Sc2Pt4GeSi (space group Amm2) / r2SCAN / Pt–Si nearest-neighbor distance 2.44 Å / Pt–Ge nearest-neighbor distance 2.49 Å / Sc–Ge nearest-neighbor distance 2.80 Å / Sc–Si nearest-neighbor distance 2.80 Å
Cs2NaGaP2 (space group Ibam) / r2SCAN+rVV10 shifted to the HSE06 gap / real part of the refractive index for E ∥ a at 589 nm 2.81 / refractive index nb at 589 nm 2.73 / n (E ∥ c, λ = 589 nm) 2.99
ZnGaAl2 (space group P63/mmc) / r2SCAN / aluminum 3p occupation number per atom 2.3 / occupied Al 3p band center relative to the Fermi level -4.74 eV
tetragonal CuAlS2 (101)/tetragonal CuGaS2 (101) junction, coincidence cell 2 / r2SCAN+rVV10 / work of separation 1.57 J m⁻² / shortest interatomic distance across the interface 2.26 Å / interface dipole Δ 0.30 eV
Pt2I3Br2Cl (space group P1) / PET-OMat-S+D3(BJ) (machine-learned potential) / volume per atom 29.5 Å3/atom
CaAgBiF6 (space group P4_2nm), n-type carriers / HSE06+SOC (remark: The electrons are so heavy that they may hop rather than move in bands, which the calculation assumes) / Seebeck coefficient (1e+18 cm⁻³ doping, 300 K) -751 μV/K / Seebeck coefficient (1e+19 cm⁻³ doping, 300 K) -553 μV/K / Seebeck coefficient (1e+20 cm⁻³ doping, 300 K) -355 μV/K / Seebeck coefficient (1e+21 cm⁻³ doping, 300 K) -163 μV/K
Mg3CdZn4S8 (space group P3m1), substitutional Li impurity at the Mg site (Li_Mg) (site 1 of 3), substituted fraction x = 1/9 / r2SCAN / unit cell dimension a 3.902 Å / lattice constant c 25.83 Å / ⟨dNN⟩ (dopant site, 4-fold coordination) 2.408 Å / relative variation of the volume per atom -0.555 %
BaTiGeO5 (space group C2/c), mobile holes (h⁺) / r2SCAN+SOC / maximum PF/τ at room temperature 20 ×10¹⁰ W/(m K² s) / maximum PF/τ at 600 K 24 ×10¹⁰ W/(m K² s) / maximum PF/τ at 900 K 24 ×10¹⁰ W/(m K² s)
Ba14SrPd (space group Amm2) / r2SCAN / Ba–Pd nearest-neighbor distance 3.29 Å / closest Ba–Ba contact distance 4.02 Å / Ba–Sr nearest-neighbor distance 4.17 Å
MgSb (space group Pbca), temperature: 300, bands: hse06, carriers: electrons, doping: 19 / r2SCAN's bands fitted to HSE06's (with spin-orbit coupling) / Eg of the adopted band structure in HSE06 with spin-orbit interaction 1.25 eV
Fr2TlAlH6 (space group Fm-3m) / r2SCAN / convex hull distance ΔE_hull 70 meV/atom / volumetric mass density 6.33 g/cm³ / ΔHf (incl. SOC) -0.153 eV atom⁻¹
CaCd4 (space group Immm) / r2SCAN / D(EF) 0.36 per eV per atom
CeNbO4Cl (space group C2/m) / r2SCAN+SOC / magnitude of the valence-band spin splitting 0.00 meV / coefficient α of the SOC-induced valence-band spin splitting 0.00 eV Å / conduction band spin-splitting energy 0.00 meV / spin-splitting coefficient αCB 0.00 eV Å
Sc3Cu2Al7 (space group R-3m) / r2SCAN / absorption cross section per particle volume (C_abs/V) for a small sphere immersed in water, 400 to 700 nm 12 μm²/μm³ / absorption cross section per particle volume (C_abs/V) for a small sphere immersed in water, 700 to 1350 nm 3.9 μm²/μm³
BaSb2O4 (space group C2/m) / r2SCAN+SOC / magnitude of the valence-band spin splitting 0.00 meV / coefficient α of the SOC-induced valence-band spin splitting 0.00 eV Å / conduction band spin-splitting energy 0.00 meV / spin-splitting coefficient αCB 0.00 eV Å
Li3HoSb2 (space group P-3m1), interstitial Li / r2SCAN with HSE06 band edges (remark: 4f levels left out) / (1+/0) CTL above the VBM 0.13 eV / (1+/0) CTL below the CBM 0.01 eV
Al3NPAs (space group Imm2) / r2SCAN / distance from N to its farthest first-shell neighbor 2.030 Å
RaMg2Bi2 (space group P-3m1) / r2SCAN+rVV10 / conduction-band effective mass parallel to the ab plane 0.078 m_e / electron m* (∥ c) 0.065 m_e
Pd2CuSn4 (space group R-3m), +0.8% biaxial strain in the (10-10) plane / HSE06 / near-Fermi-level density of states (DOS, window half-width ≈ 0.2 eV) 0.292 states/eV per atom / energy relative to the unstrained structure 0.994 meV/atom / mean in-plane stress σ∥ (positive = tensile) 0.968 GPa
Y4FeGa (space group P-1) / r2SCAN / volume per atom 26.3 Å3/atom
Ta3Nb5 (space group P4/mmm) / r2SCAN / L* 74 / CIELAB a* 2 / yellowness (b*) -4 / C* 4
LuMn2Al5 (space group I4/mmm) / PBEsol+DMFT / theoretical E_gap 0.00 eV
Y5NiSe4 (space group I4/m), biaxial ε∥ = +2.4%, (001) plane / r2SCAN / volume per atom 24.8 Å3/atom
P4/nmm LiOH(001) on Fm-3m HfO2(110) / r2SCAN+rVV10 / work of separation 0.954 J m⁻² / shortest interatomic distance across the interface 1.54 Å / interface dipole Δ -2.26 eV
film of trigonal Ge2As2Te5 (0001) on cubic SrS (100) / r2SCAN+rVV10 with HSE06 band edges / valence band offset (Ge2As2Te5 relative to SrS) 0.63 eV / conduction band offset (Ge2As2Te5 relative to SrS) -2.33 eV
tetragonal Cu2ZnSiTe4 (001)/cubic SrTiO3 (100) junction / r2SCAN+rVV10 / work of separation 0.665 J m⁻² / shortest interatomic distance across the interface 1.92 Å / interface dipole Δ 1.92 eV
SrCaPt2 (space group P-6m2) / r2SCAN / Im ε_inter at ħω = 0.5 eV 25 / Im ε_inter at ħω = 0.75 eV 8.1 / Im ε_inter at ħω = 1 eV 6.2 / Im ε_inter at ħω = 1.25 eV 5.6 / Im ε_inter at ħω = 1.5 eV 5.7 / Im ε_inter at ħω = 2 eV 4.5
Cs2SiS3 (space group C2/m), electrons / HSE06+SOC / Seebeck coefficient (1e+18 cm⁻³ doping, 600 K) -637 μV/K / Seebeck coefficient (1e+19 cm⁻³ doping, 600 K) -439 μV/K / Seebeck coefficient (1e+20 cm⁻³ doping, 600 K) -243 μV/K / Seebeck coefficient (1e+21 cm⁻³ doping, 600 K) -67 μV/K
Mg2ZnWN4 (space group Pmn2_1) / r2SCAN+U, scaled to measurement / Mn²⁺ emission energy (r2SCAN+U) 2.20 eV
amorphous O63.64Zr18.18Al18.18, substitutional Nb impurity at the Zr site (Nb_Zr) / HSE06 (remark: this method missed its lab check; a learned potential made the glass) / σ of the vertical level E − EV over sites, q = +1 → 0 0.21 eV / σ of the vertical level E − EV over sites, q = 0 → +1 0.25 eV / σ of the vertical level E − EV over sites, q = -1 → 0 0.45 eV
corundum-type indium oxide (space group R-3c) / a thermal average over PBEsol's bands (fitted to HSE06's) / n-type conductivity effective mass from HSE06 bands 0.214 m_e / HSE06 hole conductivity mass m*_cond 3.570 m_e
Ga2AlAsBi2 (space group P3m1) / PET-MAD-S 1.6 (machine-learned potential) (remark: metallic, and in good metals electrons carry most of the heat; the lattice part leaves out scattering by electrons, so may be too high) / minimum optical phonon frequency ω_min at the Γ point (imaginary modes negative) 35.63 1/cm / mean phonon thermal conductivity κph at a temperature of 300 K 9.560 W m-1 K-1 / 300 K lattice thermal conductivity (LTC) transverse to the c axis 10.46 W m-1 K-1 / lattice thermal conductivity in the c direction at room temperature 7.756 W m-1 K-1 / lattice thermal conductivity (κxx + κyy + κzz)/3 at room temperature with one isotope per element 9.610 W m-1 K-1